Simulation summary

Within r²SCAN+U, AlVW2O8 (P2/c) is found to have a mean Al on-site force constant of 260 N/m, a mean V on-site force constant of 309 N/m, a mean W on-site force constant of 545 N/m and a mean O on-site force constant of 248 N/m. Within r²SCAN+U+rVV10, saltonseaite (K3NaMnCl6) (R-3c) is found to have a mean K on-site force constant of 32 N/m, a mean Na on-site force constant of 36 N/m, a mean Mn on-site force constant of 93 N/m and a mean Cl on-site force constant of 50 N/m. Within r²SCAN, CuAuAl2S4 (I-42m) is found to have a mean Cu on-site force constant of 61 N/m, a mean Au on-site force constant of 33 N/m, a mean Al on-site force constant of 185 N/m and a mean S on-site force constant of 163 N/m. AgTaWO6 (R3) was studied in r²SCAN, where its mean Ag on-site force constant equals 60 N/m, its mean Ta on-site force constant equals 466 N/m, its mean W on-site force constant equals 612 N/m and its mean O on-site force constant equals 230 N/m. La6Mg23P (Fm-3m) was studied in r²SCAN, where its mean La on-site force constant equals 67 N/m, its mean Mg on-site force constant equals 53 N/m and its mean P on-site force constant equals 97 N/m. YGe2 (Cmmm) was studied in r²SCAN, where its mean Y on-site force constant equals 100 N/m and its mean Ge on-site force constant equals 97 N/m. MgMnSc4S8 (R3m) was studied in r²SCAN, where its mean Mg on-site force constant equals 101 N/m, its mean Mn on-site force constant equals 68 N/m, its mean Sc on-site force constant equals 139 N/m and its mean S on-site force constant equals 115 N/m. Within r²SCAN, Bi4V2O11 (P-1) is found to have a mean Bi on-site force constant of 166 N/m, a mean V on-site force constant of 747 N/m and a mean O on-site force constant of 183 N/m. Within r²SCAN, MgHgSi2As4 (I-4) is found to have a mean Mg on-site force constant of 95 N/m, a mean Hg on-site force constant of 73 N/m, a mean Si on-site force constant of 202 N/m and a mean As on-site force constant of 165 N/m. Within r²SCAN, CoAl2Si2 (C2/m) is found to have a mean Co on-site force constant of 209 N/m, a mean Al on-site force constant of 116 N/m and a mean Si on-site force constant of 156 N/m. Within r²SCAN, Ca2MnGaS5 (Cmc21) is found to have a mean Ca on-site force constant of 73 N/m, a mean Mn on-site force constant of 128 N/m, a mean Ga on-site force constant of 190 N/m and a mean S on-site force constant of 114 N/m. NdEr3S6 (P21/m) was studied in r²SCAN, where its mean Nd on-site force constant equals 119 N/m, its mean Er on-site force constant equals 140 N/m and its mean S on-site force constant equals 113 N/m. Within r²SCAN, Zr6Pt7Al16 (Fm-3m) is found to have a mean Zr on-site force constant of 154 N/m, a mean Pt on-site force constant of 167 N/m and a mean Al on-site force constant of 146 N/m. copper(II) carbodiimide (Cmcm) was studied in r²SCAN+rVV10, where its mean Cu on-site force constant equals 170 N/m, its mean C on-site force constant equals 824 N/m and its mean N on-site force constant equals 485 N/m. Cu2ZrTeSeS (C2/m) was studied in r²SCAN, where its mean Cu on-site force constant equals 72 N/m, its mean Zr on-site force constant equals 185 N/m, its mean Te on-site force constant equals 120 N/m, its mean Se on-site force constant equals 119 N/m and its mean S on-site force constant equals 146 N/m. Within r²SCAN+U, molybdenum(IV) oxide (Fm-3m) is found to have a mean Mo on-site force constant of 398 N/m and a mean O on-site force constant of 261 N/m. FeOCl-type zirconium nitride bromide was studied in r²SCAN+rVV10, where its mean Zr on-site force constant equals 301 N/m, its mean N on-site force constant equals 258 N/m and its mean Br on-site force constant equals 73 N/m. Within r²SCAN, CeVO4Cl (C2/m) is found to have a mean Ce on-site force constant of 214 N/m, a mean V on-site force constant of 737 N/m, a mean O on-site force constant of 203 N/m and a mean Cl on-site force constant of 63 N/m. rock-salt rubidium iodide was studied in r²SCAN+rVV10, where its mean Rb on-site force constant equals 26 N/m and its mean I on-site force constant equals 26 N/m. Within r²SCAN, K3SmGa3B12S12I (P6322) is found to have a mean K on-site force constant of 15 N/m, a mean Sm on-site force constant of 110 N/m, a mean Ga on-site force constant of 191 N/m, a mean B on-site force constant of 369 N/m, a mean S on-site force constant of 181 N/m and a mean I on-site force constant of 18 N/m. Within r²SCAN, CaCu5-type YCu5 (P6/mmm) is found to have a mean Y on-site force constant of 90 N/m and a mean Cu on-site force constant of 110 N/m. Within r²SCAN, Cu2HgSiS4 (I-42m) is found to have a mean Cu on-site force constant of 58 N/m, a mean Hg on-site force constant of 68 N/m, a mean Si on-site force constant of 272 N/m and a mean S on-site force constant of 161 N/m. Within r²SCAN, barytocalcite barium calcium carbonate is found to have a mean Ba on-site force constant of 92 N/m, a mean Ca on-site force constant of 139 N/m, a mean C on-site force constant of 892 N/m and a mean O on-site force constant of 381 N/m. Within r²SCAN, BaCaGa4O8 (Imm2) is found to have a mean Ba on-site force constant of 79 N/m, a mean Ca on-site force constant of 114 N/m, a mean Ga on-site force constant of 387 N/m and a mean O on-site force constant of 231 N/m.